Calculated properties

formula, symmetry, functional, V/N [A^3/atom]
ScZrRuAl, P4mm, DFT-r2SCAN, 18.0
Er₅Ni₂Sb, I4/mcm, DFT-PBE, 23.6